Computed values

With r²SCAN+U, we obtain for Fe3CrO6 (R32) a density of 5.22 g/cc and an energy above the convex hull of competing phases of 10 meV per atom.

Calculations on Cs₃TaTe₄ (I4̄3m) with r2SCAN meta-GGA yield a density of 4.59 g/cc and an energy above the convex hull of competing phases of -75 meV per atom.

With r²SCAN+rVV10, we obtain for ThIrC₆ (Fmmm) (spin-unpolarized) a density of 8.60 g/cc, a cohesion energy of 7.72 eV atom⁻¹ and a DOS at E_F of 0.361 per eV per atom.

Calculations on LiNi₂O₄ (Imma) with r²SCAN+U yield a density of 4.84 g/cc and an energy above the convex hull of competing phases of -14 meV per atom.